Computed values

With r²SCAN+rVV10, we obtain for a PtIn2(110) (Fm-3m)/Bi2Al4O9(010) (Pbam) stack (remark: this method failed a lab check: work of separation) a work of separation of 0.409 J/m².
With r²SCAN+rVV10, we obtain for a ScAl3(111) (Pm-3m)/TbZn(111) (Pm-3m) stack a work of separation of 2.35 J/m², a shortest distance across of 2.61 Å and a contact potential of 0.53 eV.
With r²SCAN+rVV10, we obtain for Cmce Ga(001) on P-4m2 AlGaAs2(100) [zincblende (110)] (remark: this method failed a lab check: work of separation) a work of separation of 0.860 J/m².
Calculations on a BaSe3(100) (P-42_1m)/ZnTe(111)B (F-43m) stack with r²SCAN+rVV10 yield a work of separation of 0.682 J/m², a shortest distance across of 2.42 Å and an interface dipole of -0.385 eV.